Simulation summary

tetragonal As2LaO2Pd2Pu [P4mm, #99] / r2SCAN / E_coh 5.29 eV/atom / density ρ 9.00 g/cm3 / energy of formation including the spin-orbit interaction -1.949 eV/atom
monoclinic N3NpSr [C2/m, #12] / r2SCAN / E_coh 5.27 eV/atom / density ρ 8.20 g/cm3 / energy of formation including the spin-orbit interaction -1.204 eV/atom
monoclinic Cs3NaNp2Te6 [C2/m, #12] / r2SCAN+rVV10 / E_coh 3.62 eV/atom / density ρ 5.73 g/cm3 / energy of formation including the spin-orbit interaction -1.253 eV/atom
tetragonal CaRuY2 [P4/mmm, #123] / r2SCAN / E_coh 4.37 eV/atom / density ρ 4.63 g/cm3
rhombohedral RbSeTeU [R3m, #160] / r2SCAN+rVV10 / E_coh 4.41 eV/atom / density ρ 6.17 g/cm3 / energy of formation including the spin-orbit interaction -1.369 eV/atom
monoclinic K2Li2NpTe4 [C2/m, #12] / r2SCAN+rVV10 / E_coh 3.47 eV/atom / density ρ 4.90 g/cm3 / energy of formation including the spin-orbit interaction -1.238 eV/atom